We ran r²SCAN on HfTeO5 (space group C2/c) and found that its effective mass of electrons is 0.57 m0.
When MgInSb (magnesium indium antimonide) (space group Pnma) is calculated with r2SCAN+rVV10, the effective mass of electrons is 0.21 m0.
We ran r2SCAN+rVV10 on Sr2SeI2 (space group P-3m1) and found that its effective mass of electrons is 0.55 m0.
When Ag2BaSiO3Se (space group Cmm2) is calculated with r²SCAN, the effective mass of electrons is 0.35 m0.
When Na3Pm2B3O9 (space group Amm2) is calculated with r²SCAN, the effective mass of electrons is 0.56 m0.
We ran HSE06 on AgAsN2 (space group I-42d) and found that its effective mass of electrons is 0.23 m0.
We ran r²SCAN on SrMg4O5 (strontium magnesium oxide) (space group C2/m) (+4.5% (001) biaxial strain) and found that its effective mass of electrons is 0.34 m0.
We ran r²SCAN on a two-dimensional crystal of HfSn2S6 (hafnium tin sulfide) (biaxial strain ε∥ = +4.8%) and found that its effective mass of electrons is 1.08 m0.
When Li6MoO6 (lithium molybdenum oxide) (space group R-3) is calculated with PBEsol, the effective mass of electrons is 1.78 m0.
When Sr2YbPaO6 (space group R-3m) is calculated with r²SCAN, the effective mass of electrons is 25.00 m0.
When CsAsP2O8 (space group P-3) is calculated with r²SCAN, the effective mass of electrons is 1.60 m0.
When TlCoCl4 (thallium cobalt chloride) (space group P-1) is calculated with r2SCAN+U+rVV10, the effective mass of electrons is 13.00 m0.